DFT results

Compound, Space group, Case, Functional, Remark, Result
CaAu4Sb, F-43m, -, DFT-r2SCAN, -, mean net atomic charge of Ca from Bader analysis 1.48 e; mean net atomic charge of Au from Bader analysis -0.36 e; mean net atomic charge of Sb from Bader analysis -0.04 e
(011) ScRuGa surface, Imma, "outermost layer RuGa2, subsurface Sc and, on the other side, outermost layer Sc, subsurface Ru", DFT-r2SCAN, -, mean surface excess energy per unit area 1.93 J/m2; mean tensile surface stress averaged over in-plane directions 1.7 N/m
La2PdGa3Ge4, P-4m2, -, DFT-r2SCAN, -, spectral width of the hyperbolic regime 0.00 eV; average interband dielectric loss factor ε″ over the 800–2500 nm band 40
AgSnO(PO4), C2/c, "interstitial Sn, in equilibrium with the phases into which the crystal would decompose", r2SCAN with HSE06 band edges, further charges may be stable, E_form at the VBM (q = +2) 2.13 eV; E_form at the VBM (q = +1) 4.70 eV; E_form at the VBM (q = 0) 6.49 eV
Sr2PtO3, Immm, -, DFT-r2SCAN, -, crystallographic density Dx 7.59 g/cm^3; energy relative to competing phases 22 meV/atom; atomisation energy per atom 5.23 eV atom⁻¹
NaTbSnCl6, P-31c, -, DFT-HSE06, 4f levels left out, theoretical Eg (direct) 4.38 eV; theoretical band gap with SOC 4.04 eV; theoretical min. direct gap (incl. SOC) 4.16 eV
NbPd4Pt4, I4/mmm, -, DFT-r2SCAN, -, Fermi-level DOS projected onto Nb 4d orbitals (per eV per Nb atom) 0.32; Fermi-level DOS projected onto Pd 4d orbitals (per eV per Pd atom) 0.92; Fermi-level DOS projected onto Pt 5d orbitals (per eV per Pt atom) 0.96
SnSi2Ge3N8, Pm, -, DFT-HSE06, -, K0 204 GPa